Computed values

We ran r²SCAN on Y10Ge3Sb3 (space group P-62m, no. 189) and found that its net magnetization is 0.00 μ_B/atom. When FrMo(SO4)2 (space group P-3, no. 147) is calculated with r2SCAN+U, the net magnetization is 0.25 μ_B/atom. We ran r2SCAN+rVV10 on Mn2Te2S (space group R-3m, no. 166) and found that its net magnetization is 1.60 μ_B/atom. We ran r2SCAN+rVV10 on La2Ni2Se5 (space group Pbam, no. 55) and found that its net magnetization is 0.00 μ_B/atom. When CsHg4Ga5Se12 (space group P1, no. 1) is calculated with r2SCAN+rVV10, the net magnetization is 0.00 μ_B/atom. When VMo2O6 (space group Pmn21, no. 31) is calculated with r2SCAN+U, the net magnetization is 0.56 μ_B/atom. When TaVPd4Ni2 (space group C222, no. 21) is calculated with GGA-PBEsol, the net magnetization is 0.06 μ_B/atom. We ran r²SCAN on Ta2Ir5Si (space group Pmm2) and found that its net magnetization is 0.00 μ_B/atom. We ran r2SCAN+U+rVV10 on CoWO4(CO2) (space group Pc, no. 7) and found that its net magnetization is 0.00 μ_B/atom. We ran vdW-DF-cx on BaLaMn2S5 (space group P4/mmm, no. 123) (biaxially strained by -1.5% in the (001) plane) and found that its net magnetization is 0.90 μ_B/atom. We ran r²SCAN on Cs2Rh2Cu4P5 (space group I4/mmm) and found that its net magnetization is 0.00 μ_B/atom. When Li3Tl3MnCl8 (space group R-3m, no. 166) is calculated with r2SCAN+U+rVV10, the net magnetization is 0.00 μ_B/atom.